Computed values

* FeAs2 (Pnnm), holes: r²SCAN+SOC (remark: The undoped crystal's own electrons and holes change the coefficient by 10 μV/K or more up to 10¹⁹ per cm³ at 600 K and up to 10²⁰ at 900 K, and the second set's often at heavier doping and lower temperature too. Those values, of which some even have their sign reversed, hang on the gap, and on giving electrons and holes the same relaxation time. r2SCAN usually makes a gap too narrow. HSE06 gives these bands a gap of 1.29 eV) S (600 K, doping 1e+18 cm⁻³) -63 μV K⁻¹, S (600 K, doping 1e+19 cm⁻³) 320 μV K⁻¹, S (600 K, doping 1e+20 cm⁻³) 426 μV K⁻¹, S (600 K, doping 1e+21 cm⁻³) 238 μV K⁻¹
* ilmenite-type ZnSiO3 (R-3), electrons: HSE06+SOC S (600 K, doping 1e+18 cm⁻³) -454 μV K⁻¹, S (600 K, doping 1e+19 cm⁻³) -260 μV K⁻¹, S (600 K, doping 1e+20 cm⁻³) -97 μV K⁻¹
* xenotime-type scandium arsenate, p-type transport: HSE06+SOC S (600 K, doping 1e+18 cm⁻³) 808 μV K⁻¹, S (600 K, doping 1e+19 cm⁻³) 610 μV K⁻¹, S (600 K, doping 1e+20 cm⁻³) 413 μV K⁻¹, S (600 K, doping 1e+21 cm⁻³) 224 μV K⁻¹
* K2AuBi (Cmcm), holes: HSE06+SOC S (600 K, doping 1e+18 cm⁻³) 694 μV K⁻¹, S (600 K, doping 1e+19 cm⁻³) 496 μV K⁻¹, S (600 K, doping 1e+20 cm⁻³) 299 μV K⁻¹, S (600 K, doping 1e+21 cm⁻³) 123 μV K⁻¹
* Ag1 Al1 S1 Se1 (I2$_{1}$2$_{1}$2$_{1}$), conduction-band electrons: r²SCAN+SOC S (600 K, doping 1e+18 cm⁻³) -386 μV K⁻¹, S (600 K, doping 1e+19 cm⁻³) -198 μV K⁻¹, S (600 K, doping 1e+20 cm⁻³) -64 μV K⁻¹
* Ag1 K2 S4 Ta1 (Fddd), conduction-band electrons: r²SCAN+SOC S (600 K, doping 1e+18 cm⁻³) -730 μV K⁻¹, S (600 K, doping 1e+19 cm⁻³) -532 μV K⁻¹, S (600 K, doping 1e+20 cm⁻³) -335 μV K⁻¹, S (600 K, doping 1e+21 cm⁻³) -143 μV K⁻¹
* tantalum nickel sulfide (Ta$_{2}$NiS$_{5}$) (Cmcm), conduction-band electrons: HSE06+SOC S (600 K, doping 1e+18 cm⁻³) -46 μV K⁻¹, S (600 K, doping 1e+19 cm⁻³) -420 μV K⁻¹, S (600 K, doping 1e+20 cm⁻³) -286 μV K⁻¹, S (600 K, doping 1e+21 cm⁻³) -87 μV K⁻¹
* Ag2 As1 Cu1 S4 (I-4), p-type transport: r²SCAN+SOC (remark: The undoped crystal's own electrons and holes change the coefficient by 10 μV/K or more up to 10¹⁸ per cm³ at 600 K and up to 10¹⁹ at 900 K, and the second set's often at heavier doping and lower temperature too. Those values, of which some even have their sign reversed, hang on the gap, and on giving electrons and holes the same relaxation time. r2SCAN usually makes a gap too narrow. HSE06 gives these bands a gap of 1.34 eV) S (600 K, doping 1e+18 cm⁻³) 532 μV K⁻¹, S (600 K, doping 1e+19 cm⁻³) 538 μV K⁻¹, S (600 K, doping 1e+20 cm⁻³) 344 μV K⁻¹, S (600 K, doping 1e+21 cm⁻³) 161 μV K⁻¹
* Ba2InTaO6 (Fm-3m), holes: HSE06+SOC S (600 K, doping 1e+18 cm⁻³) 835 μV K⁻¹, S (600 K, doping 1e+19 cm⁻³) 636 μV K⁻¹, S (600 K, doping 1e+20 cm⁻³) 438 μV K⁻¹, S (600 K, doping 1e+21 cm⁻³) 244 μV K⁻¹
* Al2 Ba1 Mg2 N4 (Cm), p-type transport: r²SCAN+SOC S (600 K, doping 1e+18 cm⁻³) 718 μV K⁻¹, S (600 K, doping 1e+19 cm⁻³) 520 μV K⁻¹, S (600 K, doping 1e+20 cm⁻³) 325 μV K⁻¹, S (600 K, doping 1e+21 cm⁻³) 155 μV K⁻¹
* WMoS4 (P-6m2), holes: r²SCAN+SOC (remark: The undoped crystal's own electrons and holes change the coefficient by 10 μV/K or more up to 10¹⁸ per cm³ at 900 K, and the second set's often at heavier doping and lower temperature too. Those values hang on the gap, and on giving electrons and holes the same relaxation time. r2SCAN usually makes a gap too narrow. HSE06 gives these bands a gap of 1.34 eV) S (600 K, doping 1e+18 cm⁻³) 539 μV K⁻¹, S (600 K, doping 1e+19 cm⁻³) 342 μV K⁻¹, S (600 K, doping 1e+20 cm⁻³) 156 μV K⁻¹, S (600 K, doping 1e+21 cm⁻³) 63 μV K⁻¹
* O7 P1 Sc3 (R3m), p-type transport: HSE06+SOC S (600 K, doping 1e+18 cm⁻³) 811 μV K⁻¹, S (600 K, doping 1e+19 cm⁻³) 613 μV K⁻¹, S (600 K, doping 1e+20 cm⁻³) 415 μV K⁻¹, S (600 K, doping 1e+21 cm⁻³) 219 μV K⁻¹